DFT results

| formula | space group | case | method | remark | result |
|---|---|---|---|---|---|
| TiPtCuZn | F-43m | - | DFT (r2SCAN) | - | mean Bader basin volume V_Bader of Ti 9.5 Å³; mean Bader basin volume V_Bader of Pt 21.8 Å³; mean Bader basin volume V_Bader of Cu 13.4 Å³; mean Bader basin volume V_Bader of Zn 11.8 Å³ |
| Ca3AuIn3Si2 | No. 189 | - | DFT (r2SCAN) | - | unscreened Drude plasma energy 2.59 eV; minimum Drude plasma frequency over polarization directions 2.54 eV; lowest bulk plasmon energy 12.45 eV; solar energy absorption of an opaque layer 44 %; luminous transmittance of a 10 nm thick film 14 %; hyperbolic bandwidth 0.00 eV |
| Pm-3m FeRh(110) on R-3m B6As(10-11) | - | - | r²SCAN+rVV10 | - | shortest distance across the interface 2.27 Å; interface dipole potential step ΔV -0.656 eV |
| CaCo3V4O12 | No. 1 | - | r²SCAN+U | - | B0 211 GPa |
| TiMo2S4 | No. 12 | - | hybrid DFT (HSE06) | - | theoretical lowest direct bandgap 0.33 eV |
| SBN50 | No. 123 | holes | HSE06 with spin–orbit coupling | - | maximum power factor divided by relaxation time at 300 K 38 ×10¹⁰ W/(m K² s); maximum power factor divided by relaxation time at 600 K 62 ×10¹⁰ W/(m K² s); maximum power factor divided by relaxation time at 900 K 72 ×10¹⁰ W/(m K² s) |
| O-La-Si glass (18.2 at.% La and 18.2 at.% Si, balance O) | - | interstitial platinum (Pt_i), mean across sites | hybrid DFT (HSE06) | this method missed its lab check; a learned potential made the glass | unrelaxed charge transition level from E_VBM, +3 → +2 in the +3 geometry 2.11 eV; vertical trap depth below the conduction band edge for q = +3 → +2 3.72 eV; unrelaxed charge transition level from E_VBM, +2 → +1 in the +2 geometry 5.11 eV; vertical trap depth below the conduction band edge for q = +2 → +1 0.72 eV |
| AgGaPo2 | No. 156 | - | r²SCAN+rVV10 | - | E_f 0.01 eV per atom |
| C4H5N3O2 | No. 1 | +1.5% uniaxial strain parallel to [100] | rVV10 | doubtful | electron band mass 2.51 m₀ |
| GaI2 | C2 | (100) surface, 12.4 Å film | HSE12s | - | theoretical lowest direct band-gap energy E_dir 3.402 eV |
| film of P63/mmc WB2 (0001) on Pm-3m MgAu (111) | - | - | r²SCAN+rVV10 | - | work of separation 3.03 J/m^2; shortest distance across the interface 2.69 Å; ΔΦ (WB2 relative to MgAu) 0.54 eV |
| chalcopyrite AgTlTe2 | - | - | DFT (PBEsol) | - | Hill-averaged shear modulus GH 12.44 GPa; modulus of elasticity (Hill average) 33.88 GPa; elastic stiffness c11 50.14 GPa; elastic stiffness c12 36.17 GPa; elastic stiffness c13 35.94 GPa; elastic stiffness c33 51.04 GPa |
| KMg3In2 | No. 71 | - | DFT (r2SCAN) | - | V/N 27.8 Å³/atom |
| As0.37S0.32Ge0.31 glass | - | - | r²SCAN+rVV10 | a learned potential made the glass | volumetric mass density 4.01 g/cc |
| PrDyBiO4Cl | No. 99 | - | hybrid DFT (HSE06) | - | E_f -2.70 eV per atom |
| Ce2Co3Ge5 | No. 72 | - | DFT (r2SCAN) | - | V/N 16.7 Å³/atom |
| CoPt5 | No. 38 | neutral interstitial oxygen (O_i), 36-site supercell | HISS | - | largest single-site spin moment (m_max) 2.572 Bohr magnetons |
| RuGa2 | Fddd | - | HSE06 with spin–orbit coupling | - | conductivity-to-relaxation-time ratio (undoped, a direction, 600 K) 0.050 ×10¹⁸ per Ω m s; conductivity-to-relaxation-time ratio (undoped, a direction, 900 K) 0.56 ×10¹⁸ per Ω m s; relaxation-time-normalized electrical conductivity of the undoped crystal parallel to the b axis at 600 K 0.025 ×10¹⁸ per Ω m s; relaxation-time-normalized electrical conductivity of the undoped crystal parallel to the b axis at 900 K 0.30 ×10¹⁸ per Ω m s; undoped electrical conductivity over relaxation time along the c axis at 600 K 0.027 ×10¹⁸ per Ω m s; undoped electrical conductivity over relaxation time along the c axis at 900 K 0.32 ×10¹⁸ per Ω m s |
| ScNi2Sb(10-10) slab | No. 194 | 3.6 Å slab | EV93 | - | theoretical energy band gap 0.00 eV |
| Hg2CdZnS4 | I-42m | Zn vacancy | DD-RSH-CAM | - | (4+/2+) CTL above the VBM 0.63 eV; (4+/2+) CTL below the CBM 1.11 eV; (2+/0) CTL above the VBM 0.93 eV; (2+/0) CTL below the CBM 0.80 eV; (0/2-) CTL above the VBM 1.15 eV; (0/2-) CTL below the CBM 0.58 eV |
| Lu4SiSe3 | No. 139 | same cell size and shape as Y4SiSe3 | DFT (PBEsol) | - | mean NN distance 2.809 Å; average distance from the Lu site to its 6 nearest neighbors 2.859 Å |
| stannite CZSiS | No. 121 | zinc-site vacancy (VZn), under the most favorable growth conditions for the defect | r²SCAN with HSE06 band edges | further charges may be stable | ΔEf(q = -1) with the Fermi energy at the VBM 2.30 eV; ΔEf(q = -2) with the Fermi energy at the VBM 2.69 eV |
| SrCaAgGa | No. 38 | - | DFT (r2SCAN) | - | electronic DOS at the Fermi energy 0.86 per eV per atom |
| YZr2Cu9 | R-3m | neutral Cu vacancy (site 2 of 3), 36-atom cell, from the pure elements | hybrid DFT (HSE06) | doubtful: it includes the strain energy of another functional's geometry | defect formation enthalpy ΔHf 0.84 eV |